DFT (r2SCAN) gives MgRhPdAl (F-43m) an energy above the hull (EAH) of 78 meV atom⁻¹, a cohesive energy per atom of 4.57 eV/atom, a Fermi-level density of states of 0.39 per eV per atom, a bare electronic specific heat coefficient γ of 3.64 mJ/(mol K²) and a mass per unit volume of 7.61 g cm⁻³.
DFT (r2SCAN) predicts that ScFe2RuC (P4/mmm) has an energy above the hull (EAH) of 145 meV atom⁻¹, a cohesive energy per atom of 5.61 eV/atom, a Fermi-level density of states of 0.34 per eV per atom, a bare electronic specific heat coefficient γ of 4.05 mJ/(mol K²) and a mass per unit volume of 7.21 g cm⁻³.
DFT (r2SCAN) predicts that HfZr3Mo8 (R3m) has an energy above the hull (EAH) of 0.0 meV atom⁻¹, a cohesive energy per atom of 5.85 eV/atom, a Fermi-level density of states of 0.52 per eV per atom, a bare electronic specific heat coefficient γ of 14.6 mJ/(mol K²), a mass per unit volume of 9.28 g cm⁻³ and a formation energy E_f calculated with spin–orbit coupling (SOC) of -0.140 eV/atom.
DFT (r2SCAN) predicts that AlV4Se8 (F-43m) has an energy above the hull (EAH) of 12 meV atom⁻¹, a cohesive energy per atom of 4.23 eV/atom, a Fermi-level density of states of 0.07 per eV per atom, a bare electronic specific heat coefficient γ of 2.1 mJ/(mol K²) and a mass per unit volume of 5.39 g cm⁻³.